We ran DFT (LDA) on ZnScIrPt [F-43m] and found that its calculated band gap is 0.00 eV.
When Au₂CuSn₄ [C2/m] is calculated with DFT-HSE06, the volume is 22.8 Å³/atom.
We ran DFT-r2SCAN on MnFeSi₂ [P2₁] (remark: metallic, and in good metals electrons carry most of the heat) and found that its bulk over shear modulus is 1.64, its longitudinal sound speed is 7.57 km/s, its transverse sound speed is 4.40 km/s, its mean sound speed is 4.88 km/s, its Debye temperature is 646 K and its minimum lattice thermal conductivity is 1.8 W/(m K).
When TlSrMnCl₆ [P-3] is calculated with r2SCAN+U+rVV10 shifted to the HSE06 gap, the refractive index at 589 nm (across c) is 1.88 and the refractive index at 589 nm (along c) is 1.61.